Simulation summary

We ran r2SCAN meta-GGA on intermetallic Hf2Ru3Ga2 (space group #12) and found that its Ga 4p electron count per atom (filled states) is 2.2 and its occupied Ga 4p band centre relative to E_F is -3.52 eV.